First-principles data

compound	space group	measured	functional	result
NiAs-type CrSe	P63/mmc	-	r2SCAN meta-GGA	dominant Raman mode frequency 125 1/cm
Li2BeSiO4	Pc	-	r2SCAN meta-GGA	dominant Raman mode frequency 865 1/cm; percent area of the most intense Raman band 44; scattering efficiency of the strongest Raman line 24 ×10⁻⁹ per cm per sr; spectrally integrated Raman efficiency (all bands) 54 ×10⁻⁹ per cm per sr; isotropic average of the electronic dielectric tensor 2.67
Ga3Ge2NbO14Sr3	P321	-	r2SCAN meta-GGA	dominant Raman mode frequency 548 1/cm; percent area of the most intense Raman band 19; scattering efficiency of the strongest Raman line 57 ×10⁻⁹ per cm per sr; spectrally integrated Raman efficiency (all bands) 300 ×10⁻⁹ per cm per sr; isotropic average of the electronic dielectric tensor 3.45
ZnO	P63mc	ZnO (wurtzite, P63mc): electronic permittivity 3.72 (low temperature)	r2SCAN meta-GGA	dominant Raman mode frequency 69 1/cm; percent area of the most intense Raman band 46; scattering efficiency of the strongest Raman line 33 ×10⁻⁹ per cm per sr; spectrally integrated Raman efficiency (all bands) 72 ×10⁻⁹ per cm per sr; isotropic average of the electronic dielectric tensor 4.44
Ag2BaS3SeSn	P1	-	r2SCAN+rVV10 and r2SCAN	dominant Raman mode frequency 335 1/cm; percent area of the most intense Raman band 30; scattering efficiency of the strongest Raman line 3100 ×10⁻⁹ per cm per sr; spectrally integrated Raman efficiency (all bands) 10000 ×10⁻⁹ per cm per sr; isotropic average of the electronic dielectric tensor 6.39
Na10Be4Si4O17	P-43m	-	r2SCAN meta-GGA	dominant Raman mode frequency 845 1/cm; percent area of the most intense Raman band 43; scattering efficiency of the strongest Raman line 20 ×10⁻⁹ per cm per sr; spectrally integrated Raman efficiency (all bands) 48 ×10⁻⁹ per cm per sr; isotropic average of the electronic dielectric tensor 2.45
AlLa3S6	Cmc21	-	r2SCAN+rVV10 and r2SCAN	dominant Raman mode frequency 237 1/cm; percent area of the most intense Raman band 6; scattering efficiency of the strongest Raman line 88 ×10⁻⁹ per cm per sr; spectrally integrated Raman efficiency (all bands) 1400 ×10⁻⁹ per cm per sr; isotropic average of the electronic dielectric tensor 5.54
B2C2Mg	Pnnm	-	r2SCAN meta-GGA	dominant Raman mode frequency 408 1/cm; percent area of the most intense Raman band 37; scattering efficiency of the strongest Raman line 4500 ×10⁻⁹ per cm per sr; spectrally integrated Raman efficiency (all bands) 12000 ×10⁻⁹ per cm per sr; isotropic average of the electronic dielectric tensor 7.71